Computed values

| Formula | Space group | System | Functional | Width of the defect's emission band at half its height, at 300 K [eV] | Defect's Huang-Rhys factor |
|---|---|---|---|---|---|
| AgO8SbV2 | C2/m, #12 | N_O | DFT (r2SCAN) | 0.45 | 6.2 |